Calculated properties

With r2SCAN, we obtain for a neutral Tb-site vacancy (V_Tb) in TbRhSn in P-62m (μ_Tb at the Tb-rich limit) a unrelaxed formation energy of 4.24 eV and a change of net moment without 4f moments of 0.0 μB.
With r2SCAN, we obtain for a neutral As-site vacancy (v_As) in VAs in Cmcm (μ_As at the As-rich limit) a unrelaxed formation energy of 3.58 eV and a change of net moment of 1.4 μB.
Calculations on a neutral Cu-site vacancy (V_Cu) in orthorhombic CuNb2O6 (μ_Cu at the Cu-rich limit) with r2SCAN yield a unrelaxed formation energy of 5.07 eV and a change of net moment of 3 μB.
With r2SCAN+rVV10, we obtain for a neutral Ba-site vacancy (V_Ba) in BaPTe3 in P2_1/c (μ_Ba at the Ba-rich limit) a unrelaxed formation energy of 6.74 eV.
With r2SCAN, we obtain for a neutral C-site vacancy (V_C) in Ti5NbC6 in C2/m (under C-rich conditions, 4i site with fractional coordinates 0.25, 0, 0.75) a unrelaxed formation energy of 1.44 eV and a change of net moment of 0.0 μB.
Calculations on a neutral P-site vacancy (V_P) in CaCu4P2 in P4_2/mnm (μ_P at the P-rich limit) with r2SCAN yield a unrelaxed formation energy of 2.48 eV and a change of net moment of 0.0 μB.
With r2SCAN, we obtain for a neutral La-site vacancy (V_La) in LaTa3O9 in Pnma (μ_La at the La-rich limit) a unrelaxed formation energy of 16.43 eV and a change of net moment of 1 μB.
With r2SCAN+rVV10, we obtain for a neutral N-site vacancy (V_N) in C3H5NO2SZn in P2_12_12_1 (μ_N at the N-rich limit) a unrelaxed formation energy of 7.54 eV and a change of net moment of 1 μB.
Calculations on a neutral Ni-site vacancy (V_Ni) in CuAl2-type Zr2Ni (μ_Ni at the Ni-rich limit) with r2SCAN yield a unrelaxed formation energy of 1.97 eV and a change of net moment of 0.0 μB.
With r2SCAN, we obtain for a neutral Mn-site vacancy (V_Mn) in TaWMn4 in P-3m1 (under Mn-rich conditions, 6i site with fractional coordinates 0.17, 0.83, 0.75) a unrelaxed formation energy of 2.48 eV and a change of net moment of 3 μB.
With r2SCAN, we obtain for a neutral Be-site vacancy (V_Be) in Be2GeSiP4 in I-4 (lattice site 2a (0 0 0), μ_Be at the Be-rich limit) a unrelaxed formation energy of 3.86 eV and a change of net moment of 0.0 μB.
Calculations on a neutral Ag-site vacancy (V_Ag) in Ag3BiSe4 in C2/m (lattice site 2a (0 0 0), μ_Ag at the Ag-rich limit) with r2SCAN yield a unrelaxed formation energy of 0.66 eV and a change of net moment of 0.0 μB.
With r2SCAN, we obtain for a neutral Ga-site vacancy (V_Ga) in Fe6Ga5 in C2/m (under Ga-rich conditions, 4i site with fractional coordinates 0.12, 0, 0.47) a unrelaxed formation energy of 1.75 eV and a change of net moment of 0.9 μB.
Calculations on a neutral W-site vacancy (V_W) in W3Si4 in I4/mmm (Wyckoff position 4e at (0, 0, 0.29), W-rich limit) with r2SCAN yield a unrelaxed formation energy of 3.84 eV and a change of net moment of 0.0 μB.
Calculations on a neutral Fe-site vacancy (V_Fe) in Fe5Si2B in I4/mcm (4b position, fractional coordinates (0, 0.5, 0.25), iron-rich conditions) with r2SCAN yield a unrelaxed formation energy of 1.40 eV and a change of net moment of 2.9 μB.
Calculations on a neutral La-site vacancy (V_La) in La8PTe4S3 in R-3m (Wyckoff 6c, x = 0, y = 0, z = 0.26, lanthanum-rich) with r2SCAN+rVV10 yield a unrelaxed formation energy of 2.73 eV.